First-principles data

At the DFT (r2SCAN) level, Sc5AsSe4 (R-3m) shows a volume of the unit cell (hexagonal axes) of 612.3 Å³, a number of atoms in the cell of 30 and a volume per atom of 20.41 Å³.

According to DFT (r2SCAN), RbHf3TiN5 (P3m1) has a cell volume V (Z = 1) of 129.4 Å³ and a volume per atom of 12.94 Å³.